Computed values

r2SCAN+SOC predicts that holes in Ba4ZrTi3O12 (space group I4mm) has a maximum S²σ/τ at 300 K of 13 ×10¹⁰ W/(m K² s), a maximum S²σ/τ at 600 K of 30 ×10¹⁰ W/(m K² s) and a maximum S²σ/τ at 900 K of 44 ×10¹⁰ W/(m K² s).
HSE06+SOC gives holes in Mg2SeS (space group R-3m) a maximum S²σ/τ at 300 K of 5.4 ×10¹⁰ W/(m K² s), a maximum S²σ/τ at 600 K of 18 ×10¹⁰ W/(m K² s) and a maximum S²σ/τ at 900 K of 37 ×10¹⁰ W/(m K² s).